YSc2In3Se6 (C2/m)
functional: r2SCAN
average nearest-neighbor distance around Sc (CN = 6): 2.742 Å
average nearest-neighbor distance around Y (CN = 6): 2.854 Å